First-principles data

When tetragonal La<sub>2</sub>ZnN<sub>2</sub> (I4/mmm, no. 139) is calculated with r2SCAN, the La 5d electron count per atom (filled states) is 1.8, the occupied La 5d band centre relative to E<sub>F</sub> is -2.55 eV, the La 4f electron count per atom (filled states) is 0.2, the occupied La 4f band centre relative to E<sub>F</sub> is -2.34 eV, the Zn 3d electron count per atom (filled states) is 9.9 and the occupied Zn 3d band centre relative to E<sub>F</sub> is -7.69 eV.
We ran r2SCAN on hexagonal V<sub>3</sub>GaC<sub>2</sub> (P6<sub>3</sub>/mmc, no. 194) and found that its abs. cross section per particle volume (small sphere in water, 400–700 nm) is 11 μm²/μm³ and its abs. cross section per particle volume (small sphere in water, 700–1350 nm) is 4.6 μm²/μm³.
When the Ge<sub>Si</sub>–O<sub>N</sub> center in β-Si<sub>3</sub>N<sub>4</sub> is calculated with HSE06 (remark: the host may rearrange around Ge_Si–O_N(-3); some electrons of Ge_Si–O_N(-3) may be the host's own), the metastable (−2/−3) CTL above the VBM is 5.31 eV and the metastable (−2/−3) CTL below the CBM is 0.46 eV.
We ran r2SCAN with spin–orbit coupling on holes in the valence band of rhombohedral Cu<sub>3</sub>NbTe<sub>3</sub>S (R3m, no. 160) (remark: The undoped crystal's own electrons and holes change the coefficient by 10 μV/K or more up to 10¹⁸ per cm³ at 900 K, and the second set's often at heavier doping and lower temperature too. Those values hang on the gap, and on giving electrons and holes the same relaxation time. r2SCAN usually makes a gap too narrow. HSE06 gives these bands a gap of 1.39 eV) and found that its maximum PF/τ at room temperature with a Seebeck coefficient of at least 100 μV/K in magnitude is 2.5 ×10¹⁰ W/(m K² s) and its maximum PF/τ at 600 K with a Seebeck coefficient of at least 100 μV/K in magnitude is 13 ×10¹⁰ W/(m K² s).
When the point defect P<sub>Se</sub> (site 1 of 3) in trigonal Hg<sub>5</sub>ZnS<sub>3</sub>Se<sub>3</sub> (P3m1, no. 156) (substituted fraction x = 1/9) is calculated with r2SCAN+D3(BJ)+SOC (remark: doubtful: it includes the strain energy of another functional's geometry), the substitution energy E<sub>sub</sub> is 1.2 eV.
When tetragonal BaNd<sub>2</sub>Sc<sub>2</sub>O<sub>7</sub> (P4<sub>2</sub>/mnm, no. 136) (absolute temperature 600 K) is calculated with r2SCAN, the κ<sub>L</sub> ∥ a (within one 100 nm grain) is 2.0 W/m-K, the b-axis κ<sub>ph</sub> within one 100 nm crystallite is 2.0 W/m-K and the grain-interior phonon thermal conductivity parallel to c at 100 nm grain size is 1.8 W/m-K.
When CsCl-type NaH is calculated with r2SCAN+rVV10, the net magnetization is 0.0 μB per atom.
When tetragonal V<sub>2</sub>MoGe<sub>2</sub> (P4/mbm, no. 127) (biaxially strained by -1% in the (110) plane) is calculated with vdW-DF3-opt1, the D(E) averaged from about 0.2 eV below to about 0.2 eV above E<sub>F</sub> is 0.918 states/eV per atom.
We ran r2SCAN on tetragonal Hf<sub>3</sub>Re<sub>2</sub>Tl (P4/mmm, no. 123) and found that its density of states at the Fermi level is 0.41 per eV per atom.
When monoclinic Pt<sub>4</sub>GaSi<sub>3</sub> (Pm, no. 6) is calculated with r2SCAN, the mean Bader effective charge Q<sub>B</sub> of Pt is -1.09 e, the mean Bader effective charge Q<sub>B</sub> of Ga is 0.79 e and the mean Bader effective charge Q<sub>B</sub> of Si is 1.19 e.
When hexagonal La<sub>3</sub>CoGa<sub>3</sub>Sn<sub>2</sub> (P-62m, no. 189) is calculated with r2SCAN, the DOS at E<sub>F</sub> with SOC is 0.41 per eV per atom.
When monoclinic Cd<sub>4</sub>SnSiO<sub>8</sub> (P2/m, no. 10) (at a pressure of 4.5 GPa) is calculated with optB88-vdW, the electron effective mass is 0.15 m_0.
We ran r2SCAN on PaBN (Cmcm) and found that its net magnetization is 0.0 μB per atom.
We ran r2SCAN+rVV10 shifted to the HSE06 gap on monoclinic Rb<sub>2</sub>SiTe<sub>2</sub>Se (C2/m, no. 12) and found that its zero-frequency electronic refractive index is 2.14, its ion-clamped dielectric constant is 4.56, its real refractive index (589 nm) is 2.27, its zero-frequency electronic birefringence Δn(0) is 0.223, its double refraction for 589 nm light is 0.309 and its absorption threshold for vertical transitions at α = 1 μm⁻¹ is 2.81 eV.
We ran r2SCAN on orthorhombic Sc<sub>3</sub>Pd (Pnma, no. 62) and found that its Sc 3d projected DOS at the Fermi level (states/eV per Sc atom) is 1.21 and its Pd 4d projected DOS at the Fermi level (states/eV per Pd atom) is 0.15.
We ran r2SCAN+rVV10 on amorphous Ge<sub>21</sub>Sb<sub>6</sub>Se<sub>73</sub> (remark: a learned potential made the glass; this method failed its lab check; its conductivities tend to be low) and found that its Allen-Feldman thermal conductivity at room temperature is 0.130 W/m-K and its thermal diffusivity κ/(ρc) at room temperature is 0.102 mm²/s.
We ran r2SCAN+rVV10 on a film of NiO(100) [Fm-3m] on InGaP<sub>2</sub>(001) [P-4m2] [zincblende (100)] and found that its ideal work of separation is 1.12 J/m2, its minimum atom–atom distance between film and substrate is 1.94 angstrom and its interfacial dipole energy is -0.654 eV.
When monoclinic TaMo<sub>2</sub>N (C2/m, no. 12) is calculated with MACE-MPA-0 (machine-learned potential), the enthalpy of formation is -0.4 eV per atom.
When ScInCO (R-3m) is calculated with r2SCAN, the enthalpy of formation is -1.3 eV per atom.
When rhombohedral LaAlO<sub>3</sub> is calculated with PBEsol (remark: without LO-TO splitting), the ω<sub>max</sub>(Γ) is 755 cm-1.
When BaCaAs2 (P-6m2) is calculated with HSE06 with spin–orbit coupling, the undoped Seebeck coefficient α at room temperature (scattering rate ∝ DOS) is -605 μV K⁻¹, the undoped Seebeck coefficient α at 600 K (scattering rate ∝ DOS) is -353 μV K⁻¹ and the undoped Seebeck coefficient α at 900 K (scattering rate ∝ DOS) is -270 μV K⁻¹.
When the point defect La<sub>Ca</sub> in orthorhombic Ca<sub>3</sub>AlP<sub>3</sub> (Pnma, no. 62) (Wyckoff 4c, x = 0.07, y = 0.25, z = 0.1, in the chemical potential limit that most favors the defect) is calculated with r2SCAN with HSE06 band edges, the defect formation energy of the +1 charge state for E<sub>F</sub> at the valence band edge is -0.88 eV and the defect formation energy of the 0 charge state for E<sub>F</sub> at the valence band edge is 0.66 eV.
We ran r2SCAN on orthorhombic IrPSe (Pca2<sub>1</sub>, no. 29) and found that its excess energy of the non-polar reference phase over the polar crystal is 693 meV per atom.
When a film of Ga<sub>2</sub>Se<sub>3</sub>(010) [Cc] on GaN(110) [F-43m] is calculated with r2SCAN+rVV10, the ideal work of separation is 0.86 J/m2, the minimum atom–atom distance between film and substrate is 1.92 angstrom and the interfacial dipole energy is -0.22 eV.